- Hf0.7Al0.3O1.85 on Si: r2SCAN (remark: a learned potential made the glass; this method failed its lab check) dielectric layer mass density 7.587 g/cm^3, optical dielectric constant of the insulator 3.760